DFT results

crystal & space group & method & result \\
\hline
L10 PdFe & P4/mmm, No. 123 & DFT (r2SCAN) & cell volume (2 atoms) 27.40 Å³; volume per atom 13.70 Å³ \\
Ni6GaBi & Pmm2 & PET-OMat-S (machine-learned potential) & cell volume (Z = 1) 101.4 Å³ \\
Sc6InGa5 & Immm & DFT (r2SCAN) & cell volume (Z = 2) 462.0 Å³ \\
Ni$_{3}$Cr$_{3}$V & P2$_{1}$/m, No. 11 & DFT (r2SCAN) & cell volume 492.7 Å³; number of atoms in the cell 42 \\